[r2SCAN] Ca1 La1 Ru2 Si4 (No. 6): elastic stiffness constant C46 = -7.3 GPa
[r2SCAN] Pd7 Zn3 (No. 12): elastic stiffness constant C11 = 239 GPa, elastic stiffness constant C12 = 154 GPa, elastic stiffness constant C13 = 110 GPa, elastic stiffness constant C22 = 206 GPa, elastic stiffness constant C23 = 130 GPa, elastic stiffness constant C33 = 250 GPa
[r2SCAN] Ag3Cr3TiS8 (Cm): elastic stiffness constant C44 = 10.8 GPa, elastic stiffness constant C55 = 10.5 GPa, elastic stiffness constant C66 = 34.9 GPa, elastic stiffness constant C15 = 3.1 GPa, elastic stiffness constant C25 = 7.0 GPa, elastic stiffness constant C35 = 12.1 GPa
[r2SCAN] Sb1 Sc1 Ti2 (No. 63): elastic stiffness constant C44 = 54.5 GPa, elastic stiffness constant C55 = 91.5 GPa, elastic stiffness constant C66 = 55.4 GPa
[r2SCAN] B4 Fe4 Nd1 (No. 86): elastic stiffness constant C11 = 302 GPa, elastic stiffness constant C12 = 118 GPa, elastic stiffness constant C13 = 48.9 GPa, elastic stiffness constant C33 = 391 GPa, elastic stiffness constant C44 = 100 GPa, elastic stiffness constant C66 = 113 GPa
[r2SCAN+rVV10] Ba6 F3 N1 P2 (No. 12): elastic stiffness constant C44 = 12.4 GPa, elastic stiffness constant C55 = 18.8 GPa, elastic stiffness constant C66 = 17.2 GPa, elastic stiffness constant C15 = -8.2 GPa, elastic stiffness constant C25 = -10.5 GPa, elastic stiffness constant C35 = -13.4 GPa
[r2SCAN+rVV10 and r2SCAN] As1 In3 Se3 (No. 31): elastic stiffness constant C11 = 73.6 GPa, elastic stiffness constant C12 = 9.6 GPa, elastic stiffness constant C13 = 22.4 GPa, elastic stiffness constant C22 = 64.4 GPa, elastic stiffness constant C23 = 23.6 GPa, elastic stiffness constant C33 = 41.4 GPa
[r2SCAN] Ba1 O4 Sc2 (No. 15): elastic stiffness constant C46 = -1.0 GPa
[r2SCAN+rVV10] Sn5PSe4 (I4/mmm): elastic stiffness constant C11 = 99.7 GPa, elastic stiffness constant C12 = 65.3 GPa, elastic stiffness constant C13 = 12.4 GPa, elastic stiffness constant C33 = 112 GPa, elastic stiffness constant C44 = 11.8 GPa, elastic stiffness constant C66 = 58.7 GPa
[r2SCAN] Ag1 Sr5 Zn4 (No. 123): elastic stiffness constant C11 = 49.9 GPa, elastic stiffness constant C12 = 17.5 GPa, elastic stiffness constant C13 = 18.7 GPa, elastic stiffness constant C33 = 48.9 GPa, elastic stiffness constant C44 = 18.5 GPa, elastic stiffness constant C66 = 20.6 GPa
[r2SCAN] Mo5 V2 W5 (No. 12): elastic stiffness constant C44 = 157 GPa, elastic stiffness constant C55 = 124 GPa, elastic stiffness constant C66 = 115 GPa, elastic stiffness constant C15 = -26.8 GPa, elastic stiffness constant C25 = 15.0 GPa, elastic stiffness constant C35 = 11.1 GPa
[r2SCAN+rVV10] C11H13N3O9Zn (P-1): elastic stiffness constant C24 = -6.3 GPa, elastic stiffness constant C25 = -4.3 GPa, elastic stiffness constant C26 = -19.2 GPa, elastic stiffness constant C34 = -13.8 GPa, elastic stiffness constant C35 = -9.7 GPa, elastic stiffness constant C36 = -1.9 GPa